DFT results

| compound | symmetry | system | functional | remark | result |
|---|---|---|---|---|---|
| ordered BaZn2Sn0.5Si1.5 | No. 115 | - | r²SCAN | - | maximum ρλ over the transport axes 230 ×10⁻¹⁶ Ω m² |
| Ba2RhAuGe | P4/nmm | - | r²SCAN | - | width of the hyperbolic region 0.00 eV; average interband contribution to Im(ε) in the 800–2500 nm range 28 |
| hafnium tantalum carbide HfTaC | No. 156 | - | r²SCAN | - | V/N 14.9 Å3/atom |
| h-BN | - | beryllium–magnesium defect pair (Be_B–Mg_B) | HSE06 | Be_B–Mg_B(0) has rearranged away from the named sites; Be_B–Mg_B(-1) has rearranged away from the named sites | ε(0/−) − E_v 1.65 eV; E_c − ε(0/−) 3.90 eV |